We ran r²SCAN+rVV10 on Cs3Tl2NpSe6 (C2/m) and found that its magnitude of the spin contribution to the neptunium magnetic moment in the presence of SOC is 2.91 μB and its net spin moment μS from a spin-orbit calculation is 3.20 μB per formula unit.

We ran BLYP on Sc2MnAgC (P4/mmm) and found that its DOS near EF (about ±0.4 eV) is 0.739 states/eV per atom and its largest atomic spin magnetic moment is 2.318 μB.

When NbTa (Cmme, #67) is calculated with HSEsol, the lowest optical-branch frequency at the BZ center (negative for an imaginary mode) is 66.28 cm^-1.

We ran r²SCAN+rVV10 on S5SbSe (P1, #1) and found that its effective hole mass at 13 degrees from the direction perpendicular to the a–c plane is 1.5 m₀, its mh* (8° from a) is 4.3 m₀ and its hole effective mass at 17 degrees from the crystallographic c direction is 9.1 m₀.

When Cl3LiMn (R-3, #148) is calculated with r²SCAN+U+rVV10, the maximum local magnetic moment is 4.48 μB, the μ_0M_s is 0.00 T and the magnetic energy difference ΔE = E_other − EFM (lowest-energy other order) is -1 meV per magnetic atom.

We ran PET-OMat-S (machine-learned potential) on Mn5Hg3S8 (P3m1) (remark: not the ground state; without LO-TO splitting) and found that its maximum zone-center phonon frequency (no LO-TO splitting) is 299 cm^-1.

We ran DFT (r2SCAN) on lithium metavanadate (LiVO3) (R-3, #148) and found that its median photon energy of the optical transitions is 5.712 eV.

When Co5P4Ti3 (Pm, #6) is calculated with DFT (r2SCAN), the average volume per atom is 11.8 Å³ per atom.

We ran DFT (r2SCAN) on Sc2Cr2C3 (C2/m) and found that its formation energy from the elements is -0.41 eV/atom.

When the (110) Al4Mg2Sr3 surface (C2/m, #12) (8.8 Å thick film) is calculated with PET-OMat-S (machine-learned potential), the surface formation energy is 0.45 J m⁻².

We ran strained cells' stresses (r²SCAN) on Ba2AuP (Fm-3m) (temperature: 600, bands: hse06, carriers: electrons, doping: 19) and found that its longitudinal modulus CL as entered in AMSET is 72 GPa.

When Bi2NSc4 (I4/mmm, #139) is calculated with DFT (r2SCAN), the interband ε2 averaged over 800–2500 nm is 24.

When Bi3GaS6 (Cmc21, #36) is calculated with r²SCAN+rVV10, the calculated spin-orbit-corrected direct band-gap energy is 1.28 eV.

We ran r²SCAN with HSE06 band edges on interstitial Ca in Ca4Al6O13 (I-43m) (in the growth that favours it most) (remark: further charges may be stable) and found that its formation energy E_f of the defect with charge +2 for a Fermi level at the top of the valence band is -6.59 eV.

We ran hybrid DFT (HSE06) on Ce3Rb4S8 (R-3m, #166) and found that its calculated energy band gap is 1.95 eV.

When Si0.79Sc0.21O1.197N0.465 glass is calculated with DFT (r2SCAN) (remark: a learned potential made the glass), the calculated bandgap with tail states is 3.135 eV.